crystal  symmetry  case  theory  surface energy σ [J/m²]
platinum nickel phosphide (Pt6Ni5P)  Immm  (001) facet, 11.5 Å film  GGA-PBEsol  2.26